When FeW2Ta3 [P4/mmm] is calculated with r2SCAN, the bulk modulus is 237 GPa. We ran GFN1-xTB (tight binding) on Ag2SeI4 [I4/m] and found that its lowest optical phonon at the zone centre (negative if imaginary) is 37.52 cm⁻¹. We ran r2SCAN+U+rVV10 on FeH10C8O12 [P-1] and found that its bulk over shear modulus is 1.94, its longitudinal sound speed is 5.25 km/s, its transverse sound speed is 2.90 km/s, its mean sound speed is 3.24 km/s, its Debye temperature is 463 K and its minimum lattice thermal conductivity is 1.4 W/(m K). When FeNa3S3 [P21/c] is calculated with r2SCAN, the mean phonon frequency (Na) is 148 cm-1, the mean phonon frequency (Fe) is 213 cm-1 and the mean phonon frequency (S) is 207 cm-1. When IrRhW2 [Pmm2] is calculated with r2SCAN, the wavelength (dip in reflectance) is 610 nm and the reflectance (dip in reflectance) is 49 %. We ran r2SCAN on Ru3MnTi4 [P4/mmm] and found that its magnetisation is 0.11 T and its spin polarisation at Fermi level is -24 %. We ran r2SCAN on a (11-20)-oriented surface of AgPd [P-6m2] (7.0 Å thick film) and found that its mean distance to the nearest neighbour is 2.717 Å, its distance between the film's outermost nuclei is 5.627 Å and its shortest distance between two atoms is 2.635 Å. We ran HSE06 on Mg3Ir4Si [I4/mmm] and found that its lowest optical phonon at the zone centre (negative if imaginary) is 103.8 cm⁻¹. We ran PBEsol on Al2Sc2YN5 [I4/mmm] and found that its lowest optical phonon at the zone centre (negative if imaginary) is -223.3 cm⁻¹. We ran r2SCAN+rVV10 on Rb4CaCl6 [R-3c] and found that its nearest neighbours (Ca–Cl) is 2.73 Å and its nearest neighbours (Rb–Cl) is 3.21 Å. When Ga4Ca3Si2 [C2/m] (-2% [100] uniaxial strain) is calculated with PBEsol, the calculated band gap is 0.00 eV. We ran r2SCAN on Pd12Y3Ca [P4/mmm] and found that its mean Bader charge (Ca) is 1.33 e, its mean Bader charge (Y) is 1.74 e and its mean Bader charge (Pd) is -0.55 e.